Computed values

* sodium orthogermanate (#2), substitutional Sb impurity at the Ge site (SbGe): r2SCAN with HSE06 band edges zero-phonon line (ZPL) for hole capture at q = 0 3.18 eV, lattice relaxation energy for hole capture by the 0 charge state 2.13 eV, mean energy of the phonons coupled to hole capture by a centre of charge 0 34 meV, lower limit on the Huang–Rhys factor for hole capture by a center of charge 0 63.6, classical hole capture barrier (q = 0) 0.13 eV, emission maximum assuming radiative hole capture by a center of charge 0 1.05 eV
* Zr2MgN3 (#71): r2SCAN, from the optical spectrum free-carrier plasma frequency ωp 5.06 eV
* Ga3SiCN3 (#6): r2SCANh magnetic moment 0.00 Bohr magnetons per atom
* olivine-type Mg2GeS4(100) slab, Mg-terminated, with 2 S beneath, from the bulk band edges: r²SCAN VBM depth below vacuum 7.21 eV